First-principles data

According to DFT (r2SCAN), IrSiTe (P2_1/c) has a hole mass (at 5° from c) of 0.20 m_e, a hole mass (along b) of 0.58 m_e and a hole mass (at 5° from the normal to the bc plane) of 1.3 m_e. At the DFT (r2SCAN) level, K3Al2(AsO4)3 (Pna2_1) shows a hole mass (along c) of 25 m_e. At the r²SCAN+rVV10 level, C14H8Br2 (C2/c) shows a hole mass (at 11° from c) of 2.8 m_e, a hole mass (along b) of 2.9 m_e and a hole mass (at 11° from the normal to the bc plane) of 4.7 m_e. At the DFT (r2SCAN) level, CoCr2Se3S (Cm) shows a hole mass (along b) of 0.62 m_e, a hole mass (at 4° from the normal to the ab plane) of 0.85 m_e and a hole mass (at 4° from a) of 1.8 m_e. At the DFT (r2SCAN) level, K2NaPO4 (I-4) shows a hole mass (in the ab plane) of 9.6 m_e. According to DFT (r2SCAN), Lu2Mo4O15 (P21/c) has a hole mass (along a) of 6.9 m_e, a hole mass (along b) of 24 m_e and a hole mass (normal to the ab plane) of 49 m_e. At the r²SCAN+rVV10 level, Sn2SeI2 (R-3m) shows a hole mass (in the ab plane) of 0.22 m_e and a hole mass (along c) of 0.43 m_e. According to r²SCAN+rVV10, K4Y3NpS8 (R-3m) has a hole mass (in the ab plane) of 1.5 m_e and a hole mass (along c) of 33 m_e. According to r²SCAN+rVV10, C5H9N2O8Y (C222_1) has a hole mass (along c) of 2.9 m_e, a hole mass (along b) of 23 m_e and a hole mass (along a) of 24 m_e. At the DFT (r2SCAN) level, Ce4US10 (I4/m) shows a hole mass (in the ab plane) of 9.8 m_e and a hole mass (along c) of 1.1 m_e. At the r²SCAN+rVV10 level, Rb6AuH2Cl3 (C2/m) shows a hole mass (along b) of 5.0 m_e and a hole mass (at 22° from [101]) of 25 m_e. At the DFT (r2SCAN) level, KLiRhF5 (C2/c) shows a hole mass (along c) of 1.6 m_e. According to DFT (r2SCAN), Sr2BiAlS5 (Cmc21) has a hole mass (along a) of 0.74 m_e, a hole mass (along c) of 1.1 m_e and a hole mass (along b) of 3.6 m_e. According to DFT (r2SCAN), Sm2MgIrO6 (P2_1/c) has a hole mass (along b) of 2.6 m_e, a hole mass (at 19° from a) of 7.3 m_e and a hole mass (at 19° from the normal to the ab plane) of 19 m_e. At the DFT (r2SCAN) level, Nd2Mn3Sb4S12 (P-1) shows a hole mass (at 9° from [1−10]) of 1.4 m_e, a hole mass (at 3° from c) of 2.8 m_e and a hole mass (at 28° from the normal to the bc plane) of 12 m_e. According to DFT (r2SCAN), NaLa(SeO3)2 (P21/c) has a hole mass (at 22° from [101]) of 1.2 m_e, a hole mass (along b) of 4.0 m_e and a hole mass (at 17° from [10−1]) of 33 m_e.